Co2Mn3O8 (space group Pmn21) was studied in HSE06, where its Young's modulus in HSE06 equals 186 GPa, its shear modulus in HSE06 equals 71 GPa, its bulk modulus in HSE06 equals 167 GPa and its Young's modulus over density equals 35.6 GPa cm³/g.